Calculated properties

ZnMg3Si2O8 [P-3m1] by GGA-PBEsol → unit-cell volume 146.3 Å³, number of atoms in the cell 14, volume per atom 10.45 Å³
NbTiO4 [Aem2] by r²SCAN → volume of the conventional unit cell 298.6 Å³, number of formula units Z 4
SiGe [P-6m2] by MS2 → unit-cell volume 85.48 Å³, number of formula units Z 2
Ag2Na4SbP [Amm2] by r²SCAN → cell volume V 382.1 Å³, number of atoms in the cell 16
Ga2LaAg3O6 [C2/m] by SevenNet-0 (machine-learned potential) → unit-cell volume 350.0 Å³, number of formula units Z 2
ordered Cs1.5Na1.5As [R-3m] by HSE → volume of the conventional unit cell (hexagonal axes) 984.9 Å³, number of atoms in the cell 24
Hg2Na [Fd-3m] by GGA-PBEsol → unit cell volume (Z = 8) 603.5 Å³
AuRaSF [P4/nmm] by r²SCAN → unit cell volume (8 atoms) 177.6 Å³